Within r2SCAN meta-GGA, Ag₂Sb₂SeS₅ (space group Cm) is found to have a unit cell volume of 499.3 Å³ and a number of formula units Z of 2.

Within DFT (PBEsol), La₄Ni₃Ir (space group Pm) is found to have a unit cell volume of 205.9 Å³ and a number of formula units Z of 1.